Q: What does r2SCAN meta-GGA give for tetragonal BiCs2Mg2P in P4mm?
A: The lowest zone-center optical phonon frequency (negative if imaginary) is 50.10 1/cm, the orientation-averaged phonon thermal conductivity at room temperature is 1.647 W/m-K, the lattice thermal conductivity perpendicular to the c axis at room temperature is 2.194 W/m-K, the c-axis lattice thermal conductivity at room temperature is 0.554 W/m-K and the average lattice thermal conductivity of the isotopically pure crystal at room temperature is 1.657 W/m-K.

Q: What does EAM (force field) give for TiCoAl in I4mm (remark: doubtful: it relaxed to a cell whose proportions differ from the given one's by over 8%)?
A: The lowest zone-center optical phonon frequency (negative if imaginary) is 176.2 1/cm.

In experiments on ZnSe (F-43m), the electronic permittivity is 5.75 (286 K) and the thermal conductivity is 0.19 W/(cm K) (300 K, lattice part). In experiments on ZnSe (cubic, F-43m), the thermal conductivity is 18 W/(m K) (single crystal). In experiments on ZnSe (sphalerite, F-43m), the thermal conductivity is 19 W/(m K).
Q: What does DFT (PBEsol) give for tetragonal ZnSe (zinc(II) selenide) in P42/mnm?
A: The lowest zone-center optical phonon frequency (negative if imaginary) is 19.53 1/cm, the ⟨ε_∞⟩ is 6.909, the orientation-averaged phonon thermal conductivity at room temperature is 7.445 W/m-K, the lattice thermal conductivity perpendicular to the c axis at room temperature is 6.470 W/m-K, the c-axis lattice thermal conductivity at room temperature is 9.397 W/m-K and the average lattice thermal conductivity of the isotopically pure crystal at room temperature is 7.691 W/m-K.

Q: What does DFT (PBEsol) give for tetragonal FeNbPt2 in P4/mmm?
A: The lowest zone-center optical phonon frequency (negative if imaginary) is 86.39 1/cm.

Q: What does r2SCAN meta-GGA give for trigonal Be3Mg3S5Te in P3m1?
A: The lowest zone-center optical phonon frequency (negative if imaginary) is 43.00 1/cm.

Task: estimate the r2SCAN meta-GGA result for Ag2CuAsS4 in I-4.
Answer: lowest zone-center optical phonon frequency (negative if imaginary) 19.78 1/cm, orientation-averaged phonon thermal conductivity at room temperature 0.539 W/m-K, lattice thermal conductivity perpendicular to the c axis at room temperature 0.577 W/m-K, c-axis lattice thermal conductivity at room temperature 0.464 W/m-K and average lattice thermal conductivity of the isotopically pure crystal at room temperature 0.540 W/m-K

Q: What does DFT (PBEsol) give for Mn2AlB2 MAB phase in Cmmm (+2% uniaxial strain along [100], other dimensions held)?
A: The lowest zone-center optical phonon frequency (negative if imaginary) is 219.3 1/cm.

Task: estimate the DFT (PBEsol) result for trigonal BiIn6P3Sb2 in P3m1.
Answer: lowest zone-center optical phonon frequency (negative if imaginary) 19.25 1/cm

Task: estimate the MACE-MPA-0 (machine-learned potential) result for tetragonal AgBeCuGeS4 in I-4 (keeping the BeCuAgGeSe4 lattice).
Answer: lowest zone-center optical phonon frequency (negative if imaginary) 46.73 1/cm

Task: estimate the DFT (PBEsol) result for SrGaB2O6 in R-3 (-0.5% biaxial strain in the (0001) plane).
Answer: lowest zone-center optical phonon frequency (negative if imaginary) 121.9 1/cm

Q: What does WC give for hexagonal AgBaSn in P-6m2?
A: The lowest zone-center optical phonon frequency (negative if imaginary) is 83.89 1/cm.

Q: What does r2SCAN+D3(BJ) give for monoclinic HfSe2Te2Ti in Pm?
A: The lowest zone-center optical phonon frequency (negative if imaginary) is 76.77 1/cm.

Q: What does BEEF-vdW give for CuAgHgSnS4 in I-4?
A: The lowest zone-center optical phonon frequency (negative if imaginary) is 32.05 1/cm.

Q: What does DFT (PBEsol) give for tetragonal AlGa3Y4 in P4/mmm?
A: The lowest zone-center optical phonon frequency (negative if imaginary) is 56.03 1/cm, the phonon contribution to the basal-plane electrical resistivity at room temperature is 21.39 μΩ·cm, the phonon contribution to the c-axis resistivity at room temperature is 21.72 μΩ·cm, the EPC constant λ is 0.240 and the average distance an electron travels between collisions at room temperature is 10.80 nm.

Task: estimate the DFT (PBEsol) result for tetragonal AgCa2Sn in P4/mmm.
Answer: lowest zone-center optical phonon frequency (negative if imaginary) 77.44 1/cm

Task: estimate the HSE06 hybrid DFT result for TiGaSi in Cmcm (at 9 GPa).
Answer: lowest zone-center optical phonon frequency (negative if imaginary) 124.4 1/cm